Simulation summary

Q: What does r2SCAN+rVV10+SOC give for I$_{6}$Li$_{2}$Ti (R-3)?
A: The cell volume V (hexagonal axes) is 872.5 Å³, the number of atoms in the cell is 27 and the volume per atom is 32.32 Å³.

Task: estimate the r²SCAN result for La<sub>3</sub>Ac (Pm-3m, no. 221).
Answer: cell volume V 156.5 Å³, number of atoms in the cell 4 and volume per atom 39.13 Å³

Q: What does PET-OMATPES (a learned potential that was trained on r2SCAN), at its own relaxed structure and not DFT's give for potassium fluoride (Fm-3m, no. 225)?
A: The cell volume V (Z = 4) is 150.4 Å³.

Q: What does B1WC give for ordered Mg<sub>0.5</sub>Hg<sub>0.5</sub>S<sub>0.75</sub>Se<sub>0.25</sub> (Cmm2, no. 35)?
A: The cell volume V is 391.9 Å³ and the number of atoms in the cell is 16.

Q: What does MACE-MPA-0 (machine-learned potential) give for GeSc<sub>2</sub>Se<sub>2</sub>Te<sub>2</sub> (Pmm2, no. 25)?
A: The cell volume V (Z = 2) is 374.7 Å³.

Task: estimate the r²SCAN result for Ti<sub>2</sub>CH<sub>2</sub> (P-3m1, no. 164).
Answer: cell volume V (5 atoms) 41.50 Å³

Task: estimate the SevenNet-l3i5 (machine-learned potential) result for Zn<sub>2</sub>BiS (R-3m, no. 166).
Answer: cell volume V (hexagonal axes) 254.5 Å³ and number of formula units Z 3

Task: estimate the HSE result for Ti<sub>3</sub>Ga (Pm-3n, no. 223).
Answer: cell volume V (8 atoms) 129.4 Å³

Task: estimate the r2SCAN+D3(BJ) result for HgZn<sub>3</sub>S<sub>2</sub>Se<sub>2</sub> (P3m1, no. 156).
Answer: cell volume V 178.3 Å³ and number of formula units Z 1

Task: estimate the PET-OMAD-S (machine-learned potential) result for LiHfRhSn (F-43m, no. 216).
Answer: cell volume V (Z = 4) 259.4 Å³

Task: estimate the r²SCAN result for TaZr<sub>3</sub>SnO<sub>10</sub> (R3m, no. 160).
Answer: cell volume V (hexagonal axes) 502.1 Å³ and number of formula units Z 3

Task: estimate the rVV10 result for Al<sub>2</sub>Ge<sub>2</sub>O<sub>5</sub> (P-3m1, no. 164).
Answer: cell volume V 103.0 Å³, number of atoms in the cell 9 and volume per atom 11.45 Å³

Q: What does PET-OMAD-S (machine-learned potential) give for Zn<sub>4</sub>SSe<sub>2</sub>Te (C2/m, no. 12)?
A: The cell volume V is 303.4 Å³ and the number of formula units Z is 2.

Q: What does HSEsol give for rock-salt CaS (Fm-3m)?
A: The cell volume V (8 atoms) is 179.9 Å³.

Task: estimate the r2SCAN+rVV10 result for Cs2PtTe3 (Cmcm).
Answer: cell volume V 977.0 Å³ and number of atoms in the cell 24

Q: What does MACE-MPA-0 (machine-learned potential) give for Co<sub>2</sub>Al<sub>3</sub> (R-3m, no. 166)?
A: The cell volume V (hexagonal axes, 15 atoms) is 194.4 Å³.

Task: estimate the r²SCAN result for Cs2SeF2Br3Cl (Fmm2).
Answer: cell volume V (Z = 4) 1158 Å³ and volume per atom 32.18 Å³

Task: estimate the r2SCAN+SOC result for Al4TaC5 (I4/m).
Answer: cell volume V (Z = 2) 199.7 Å³ and volume per atom 9.987 Å³

Task: estimate the r2SCAN+rVV10 result for BaSrMgRh (R3m, no. 160).
Answer: cell volume V (hexagonal axes) 435.8 Å³, number of atoms in the cell 12 and volume per atom 36.32 Å³

Q: What does r²SCAN give for In<sub>3</sub>VO<sub>7</sub> (R3m, no. 160)?
A: The cell volume V (hexagonal axes, 33 atoms) is 489.2 Å³.

Task: estimate the r²SCAN result for La<sub>3</sub>Zn<sub>2</sub>Ga<sub>4</sub> (C2/m, no. 12).
Answer: cell volume V (Z = 2) 428.8 Å³ and volume per atom 23.82 Å³

Q: What does GGA-PBE give for Sn<sub>2</sub>Si<sub>2</sub>Ge<sub>3</sub>C (Cm, no. 8)?
A: The cell volume V (Z = 2) is 353.6 Å³.

Q: What does r²SCAN give for monocalcium silicate (Cmcm, no. 63)?
A: The cell volume V (20 atoms) is 186.9 Å³ and the volume per atom is 9.347 Å³.

Task: estimate the MACE-MPA-0 (machine-learned potential) result for Ni<sub>2</sub>PtSi (Pmma, no. 51) (remark: doubtful: the cell's symmetry or starting geometry may have kept it from a lower structure).
Answer: cell volume V 98.14 Å³ and number of formula units Z 2

Q: What does r2SCAN+U give for manganese orthoarsenate (P2<sub>1</sub>/c, no. 14)?
A: The cell volume V (Z = 2) is 343.5 Å³.

Q: What does r²SCAN give for MgHf2N3 (C2/m)?
A: The cell volume V (Z = 4) is 270.0 Å³.

Q: What does vdW-DF-cx give for CsCl-type SnSb (Pm-3m)?
A: The cell volume V is 53.45 Å³ and the number of atoms in the cell is 2.

Q: What does OFR2 give for wolframite-type gallium orthoniobate?
A: The cell volume V (Z = 2) is 127.0 Å³.

Task: estimate the GGA-PBEsol result for 2H-AuAlO<sub>2</sub> (P6<sub>3</sub>/mmc, no. 194).
Answer: cell volume V 86.14 Å³, number of formula units Z 2 and volume per atom 10.77 Å³

Q: What does PET-OMat-S (machine-learned potential) give for SiGe<sub>15</sub> (P3m1, no. 156)?
A: The cell volume V is 379.0 Å³ and the number of formula units Z is 1.

Task: estimate the PET-OMat-S (machine-learned potential) result for rutile iron difluoride.
Answer: cell volume V 76.77 Å³ and number of formula units Z 2

Q: What does r²SCAN give for MoCo<sub>3</sub>Ga<sub>2</sub> (P4/mmm, no. 123)?
A: The cell volume V is 73.38 Å³ and the number of atoms in the cell is 6.